When ZnRuSrP (space group P4/nmm) is calculated with r2SCAN, the states at the Fermi level is 0.44 per eV per atom. We ran r2SCAN on HfPd14Al (space group P4/mmm) and found that its states at the Fermi level is 0.84 per eV per atom. When U4BaO10 (space group I4/mmm) is calculated with r2SCAN+U, the states at the Fermi level is 0.20 per eV per atom. When HgNa2Cs3F9 (space group P-3m1) is calculated with r2SCAN, the states at the Fermi level is 0.61 per eV per atom.